Crystal & Space group & Method & Result \\
\hline
Fe$_{7}$Pt & Im$\bar{3}$m & DFT-r2SCAN & root-mean-square displacement of Fe along one axis at 0 K 0.039 Å; root-mean-square displacement of Pt along one axis at 0 K 0.027 Å \\
CaMgCoF6 & P-31c & r²SCAN+U & root-mean-square displacement of Ca along one axis at 0 K 0.048 Å; root-mean-square displacement of Mg along one axis at 0 K 0.051 Å; root-mean-square displacement of Co along one axis at 0 K 0.043 Å; root-mean-square displacement of F along one axis at 0 K 0.063 Å \\